DFT results

r²SCAN+U gives CuMnAsO6 in P-31c a unit cell volume of 170.6 Å³ and a number of atoms in the cell of 18.
EAM (force field) predicts that Fe5Ni7 in C2/m has a volume of the conventional unit cell (Z = 2) of 269.0 Å³.
PBEsol+D3 predicts that Pb3P4 in P-43m (remark: doubtful: this method may have relaxed the cell to another structure than the given one) has a conventional cell volume (7 atoms) of 166.1 Å³.
optB88-vdW predicts that K6S2Se in I4/mmm has a cell volume V of 625.0 Å³, a number of formula units Z of 2 and a volume per atom of 34.72 Å³.
r²SCAN predicts that GdFeNi4 in Pmma has a unit cell volume of 165.1 Å³ and a number of formula units Z of 2.
PBEsol predicts that Y2Au2SO3 in Pm has a volume of the unit cell (8 atoms) of 139.7 Å³.
r²SCAN gives Sc5AsS4 in Immm a volume of the unit cell of 365.0 Å³ and a number of atoms in the cell of 20.
MACE-MPA-0 (machine-learned potential) predicts that CaMgZn2Al in I-4m2 has a volume of the unit cell (10 atoms) of 210.1 Å³ and a volume per atom of 21.01 Å³.
r²SCAN predicts that Mg2Co4As3P in Amm2 (remark: doubtful) has a unit cell volume of 288.4 Å³, a number of formula units Z of 2 and a volume per atom of 14.42 Å³.
r²SCAN+U+rVV10 predicts that Mn3W2Br12 in P2/m has a cell volume (17 atoms) of 474.6 Å³.
MACE-MPA-0 (machine-learned potential) gives Ir2Cu3 in R-3m a unit cell volume (hexagonal axes, 15 atoms) of 199.1 Å³.
r²SCAN gives CaLaPd in P2_1/c a unit-cell volume of 374.4 Å³ and a number of atoms in the cell of 12.
PBEsol predicts that Hf2ZrTiO8 in I-42m has a volume of the unit cell of 258.0 Å³ and a number of atoms in the cell of 24.
r²SCAN+rVV10 gives RbLi2ErBr4Cl2 in C2 a cell volume V (Z = 2) of 619.8 Å³.
r²SCAN gives MgHg3SeTe2S in Pm a unit cell volume of 247.3 Å³ and a number of formula units Z of 1.
PBE gives CdHg5Se6 in Pm a volume of the conventional unit cell (Z = 1) of 366.4 Å³.
PET-OMat-S (machine-learned potential) predicts that Sr2Pt2Cd in Immm has a unit cell volume of 256.1 Å³, a number of atoms in the cell of 10 and a volume per atom of 25.61 Å³.
r²SCAN predicts that YRhCuSi2 in I-4m2 has a unit cell volume (10 atoms) of 160.0 Å³.
MACE-MPA-0 (machine-learned potential) predicts that In2AlPSb2 in Imm2 has a unit cell volume of 361.8 Å³ and a number of formula units Z of 2.
HSE06 gives Cd5SSeTe3 in Cm a unit cell volume of 636.6 Å³ and a number of formula units Z of 2.
r²SCAN predicts that PtCu2Au in Cmmm has a cell volume (Z = 2) of 111.4 Å³ and a volume per atom of 13.93 Å³.
PET-MAD-S 1.6 (machine-learned potential) gives RhPt in R-3m a cell volume (hexagonal axes, 6 atoms) of 87.35 Å³.
HSE06+D3 gives HgI in R-3m a volume of the conventional unit cell (hexagonal axes, 12 atoms) of 469.7 Å³.
r²SCAN predicts that rutile WO2 has a unit cell volume of 66.51 Å³ and a number of atoms in the cell of 6.
HSE06+D3(BJ) predicts that Hg3Sb2AsP3 in P31m (remark: doubtful: it relaxed to a cell whose proportions differ from the given one's by over 8%) has a volume of the conventional unit cell (Z = 1) of 225.0 Å³ and a volume per atom of 25.00 Å³.
PBEsol gives CrPt4 in I4/m (remark: not the ground state) a unit cell volume (Z = 2) of 143.7 Å³.
PET-OMat-S (machine-learned potential) predicts that CoAlY in Pnma has a unit-cell volume of 216.0 Å³ and a number of atoms in the cell of 12.
r²SCAN predicts that MgSn3S4 in R-3m has a volume of the unit cell (hexagonal axes, Z = 3) of 550.9 Å³ and a volume per atom of 22.95 Å³.
PBEsol gives BeAg2SnTe4 in I-42m a cell volume (Z = 2) of 469.8 Å³.
r²SCAN predicts that trirutile CoTa2O6 has a volume of the conventional unit cell (Z = 2) of 206.1 Å³.
r²SCAN+rVV10 predicts that Rb3AgS2 in Ibam has a volume of the conventional unit cell of 838.3 Å³ and a number of atoms in the cell of 24.
WC predicts that Y3Mg2Al in P4/mmm has a unit cell volume of 151.3 Å³ and a number of formula units Z of 1.